First-principles data

Within HSE06, a random substitutional alloy of Lu2RuSnO7 in Fd-3m is found to have a calculated energy gap of 2.2 eV.

Within HSE12s, Al3 Cu2 Pt1 Zr3 (10-10) in P-62m (22.7 Å film) is found to have a calculated energy gap of 0.0 eV.

Al1 B1 Ga1 P3 in P3m1 (+0.75% biaxial strain in the (0001) plane) was studied in TASK, where its calculated energy gap equals 1.6 eV.

K1 O2 Y1 in P6_3/mmc was studied in HSE06, where its calculated energy gap equals 5.8 eV.